Calculated properties

1. barium manganese tantalum oxide (Ba2MnTaO6) [No. 139]: r²SCAN+U and HSE06 highest longitudinal-optic (LO) polar mode frequency 736 cm^-1